- SrLiCu2 (No. 166): MACE-MPA-0 (machine-learned potential) frequency of the lowest Γ-point optical mode (negative values denote imaginary frequencies) 66.96 1/cm
- Heusler LuCu2In (No. 225): r2SCAN Drude plasma energy 5.3 eV, rms Fermi velocity 0.73 ×10⁶ m/s, logarithmic moment ωln of the Eliashberg function 11 meV, λ-weighted rms phonon frequency √⟨ω²⟩ 13 meV, λ⟨ω²⟩ 56 meV², phonon energy at which the cumulative electron-phonon coupling λ(ω) reaches half its total 11 meV
- YbNiH3 (No. 221): r2SCAN G-modulus 59.4 GPa, Young's modulus (Y) 152 GPa, Poisson's ratio 0.28, crystal density 9.20 g/cm3, bulk modulus 115 GPa, elastic anisotropy index Aᵁ 0.01
- Ca9Bi3N2 (No. 164), (10-11) slab, Ca-terminated, with CaBi3 beneath: r²SCAN+rVV10 WF 3.20 eV
- La2NbO5 (No. 87), (101) slab, O-terminated, with La beneath, from the bulk band edges: HSE06 surface electron affinity 3.01 eV
- Y6P2TeSe3 (No. 12): r2SCAN density of states at the Fermi level with spin-orbit coupling 0.28 per eV per atom
- NaAlTe2 (No. 164): r2SCAN K0 39 GPa
- SrZr(PO4)2 (No. 2), (010) slab, Sr-terminated, with O beneath, from the bulk band edges: r2SCAN surface electron affinity 0.54 eV